- CaS₃O₁₀ [No. 14], n-type conduction: HSE06+SOC thermopower S with 1e+18 carriers/cm³ at 900 K -627 μV K⁻¹, thermopower S with 1e+19 carriers/cm³ at 900 K -429 μV K⁻¹, thermopower S with 1e+20 carriers/cm³ at 900 K -235 μV K⁻¹, thermopower S with 1e+21 carriers/cm³ at 900 K -62 μV K⁻¹
- BiReO4 [Cmcm]: r2SCAN visible light transmittance of a 10 nm film 69 %, hyperbolic window width 0.90 eV, average interband ε₂ between 800 and 2500 nm 7.2
- Ti₂TaSi₂ [No. 127]: r2SCAN d_NN(Si–Si) 2.38 Å, Ti–Si nearest-neighbor distance 2.55 Å, Ta–Si nearest-neighbor distance 2.64 Å
- MgSc₂HfO₆ [No. 146]: r2SCAN K_0 175 GPa